First-principles data

glassy Hf₂Si₂N₂O₅, silver atom occupying a silicon site (Ag_Si)
functional: HSE06
remark: this method failed its lab check in oxides; a learned potential made the glass; the carrier often lies away from the defect
standard deviation over sites of the transition level above valence band (-1/-2): 0.45 eV
standard deviation over sites of the transition level above valence band (-1/-3): 0.19 eV

amorphous Si2N2O, F on O's site
functional: HSE06
remark: this method failed its lab check in oxides; a learned potential made the glass; the carrier often lies away from the defect
standard deviation over sites of the transition level above valence band (0/-1): 0.78 eV
standard deviation over sites of the transition level above valence band (+1/-1): 0.54 eV